| Crystal | Space group | Functional | Result |
|---|---|---|---|
| GaIn3P2Sb2 | Fmm2, orthorhombic | PET-MAD-S 1.6 (machine-learned potential) | cell volume 912.7 Å³; number of formula units Z 4 |
| lithium calcium germanate | I-42m, tetragonal | r2SCAN+rVV10 | cell volume (Z = 2) 170.6 Å³; volume per atom 10.66 Å³ |
| AuC2SiV4 | P-6m2, hexagonal | r2SCAN | cell volume (Z = 1) 94.57 Å³ |
| hcp zirconium | - | PBEsol | cell volume (2 atoms) 44.96 Å³ |
| NbNi5 intermetallic | C2/m, monoclinic | HSEsol | cell volume 133.5 Å³; number of formula units Z 2 |
| Ni2AlSi2 (nickel aluminum silicide) | P-3m1, trigonal | HISS | cell volume 61.41 Å³; number of formula units Z 1 |
| HfS4Se2Sn2 | Cm, monoclinic | rVV10 | cell volume (Z = 2) 445.9 Å³ |
| Y2CuZn | P4/mmm | r2SCAN | cell volume (Z = 1) 86.72 Å³; volume per atom 21.68 Å³ |
| Ti2Co2In intermetallic | P4/mbm, tetragonal | MACE-MPA-0 (machine-learned potential) | cell volume (Z = 2) 146.7 Å³ |
| Pd6Au2B | Fm-3m | r2SCAN | cell volume 531.0 Å³; number of atoms in the cell 36; volume per atom 14.75 Å³ |
| NbWTe4 | Pmn21 | PBEsol | cell volume (Z = 2) 299.8 Å³ |
| Mn2Ir4GaAl intermetallic | P4/mmm, tetragonal | rVV10 | cell volume 113.9 Å³; number of formula units Z 1 |
| ScBiS2 (scandium bismuth sulfide) | C2/c, monoclinic | r2SCAN | cell volume (16 atoms) 396.0 Å³; volume per atom 24.75 Å³ |
| U3Si | Cmcm | PBE | cell volume 313.6 Å³; number of atoms in the cell 16; volume per atom 19.60 Å³ |
| Br4GeSr4 | C2/m, monoclinic | r2SCAN+rVV10 | cell volume (Z = 2) 639.7 Å³ |
| TaTeS | P-3m1 | r2SCAN+D4 | cell volume (6 atoms) 142.7 Å³ |
| PtSSe3Sn | P3m1, trigonal | PBE+D3(BJ) | cell volume 131.4 Å³; number of atoms in the cell 6 |
| ordered Rb0.5Li0.5PbCl3 | P4/mmm, tetragonal | LDA | cell volume (10 atoms) 332.4 Å³ |
| CuCd2AlTe4 (copper cadmium aluminum telluride) | I-42m, tetragonal | r2SCAN+rVV10 | cell volume 489.6 Å³; number of atoms in the cell 16 |
| NaScO2 | P63/mmc | WC | cell volume (Z = 2) 94.00 Å³; volume per atom 11.75 Å³ |
| F6Ge2Mn | C2/c, monoclinic | r2SCAN+U | cell volume (Z = 4) 745.9 Å³ |
| B2N3Ni2Y3 | I4/mmm, tetragonal | r2SCAN | cell volume (20 atoms) 240.4 Å³; volume per atom 12.02 Å³ |
| Ba4Sr2ZrO8 | I4/mmm | SevenNet-0 (machine-learned potential) | cell volume (Z = 2) 608.6 Å³ |
| bcc iron | - | MEAM (force field) | cell volume (2 atoms) 23.48 Å³; volume per atom 11.74 Å³ |